{"compound": "SnGe2C3", "space_group": "Cm, no. 8", "method": "PBEsol", "volume of the unit cell (Z = 4) [Å³]": 316.7, "volume per atom [Å³]": 13.20}
{"compound": "HfMnPt2", "space_group": "Fm-3m", "method": "r2SCAN", "volume of the unit cell (Z = 4) [Å³]": 268.5}
{"compound": "Ca3NdNi4", "space_group": "R-3m", "method": "r2SCAN", "volume of the unit cell (hexagonal axes) [Å³]": 593.3, "number of formula units Z": 3}
{"compound": "magnesium orthotitanate", "space_group": "Imma, no. 74", "method": "PET-OMAD-S (machine-learned potential)", "volume of the unit cell [Å³]": 599.0, "number of atoms in the cell": 56}
{"compound": "MgAs2", "space_group": "I4122", "method": "r2SCAN", "volume of the unit cell (12 atoms) [Å³]": 289.6}
{"compound": "Gd3Ga5O12 garnet", "method": "HSEsol", "volume of the unit cell [Å³]": 1850, "number of formula units Z": 8}
{"compound": "Zn6Se5O", "space_group": "P31m, no. 157", "method": "PET-MAD-S 1.6+D3(BJ) (machine-learned potential)", "volume of the unit cell (12 atoms) [Å³]": 241.8}
{"compound": "ZnCoTe2", "space_group": "R3m, no. 160", "method": "MACE-MPA-0 (machine-learned potential)", "volume of the unit cell (hexagonal axes) [Å³]": 319.3, "number of atoms in the cell": 12, "volume per atom [Å³]": 26.61}
{"compound": "NaCl-type thallium bromide", "method": "r2SCAN", "volume of the unit cell (8 atoms) [Å³]": 298.8}
{"compound": "In3PtNa3O8", "space_group": "R-3m, no. 166", "method": "r2SCAN", "volume of the unit cell (hexagonal axes, Z = 3) [Å³]": 582.3}
{"compound": "Ba3In2H6P6O18", "space_group": "R-3, no. 148", "method": "r2SCAN", "volume of the unit cell (hexagonal axes) [Å³]": 2982, "number of atoms in the cell": 210}
{"compound": "IrFe7", "space_group": "Im-3m, no. 229", "method": "r2SCAN", "volume of the unit cell [Å³]": 195.7, "number of formula units Z": 2, "volume per atom [Å³]": 12.23}
{"compound": "Sn2TiHfS8", "space_group": "C2/m, no. 12", "method": "r2SCAN", "volume of the unit cell (24 atoms) [Å³]": 545.1}
{"compound": "Pb2TlKCl6", "space_group": "R3, no. 146", "method": "HSE06", "volume of the unit cell (hexagonal axes) [Å³]": 1027, "number of formula units Z": 3, "volume per atom [Å³]": 34.24}
{"compound": "AuCs3F6", "space_group": "I4/m, no. 87", "method": "r²SCAN+rVV10", "volume of the unit cell [Å³]": 435.2, "number of formula units Z": 2}
{"compound": "AlSi2P", "space_group": "I-42d, no. 122", "method": "r2SCAN", "volume of the unit cell (Z = 4) [Å³]": 331.4}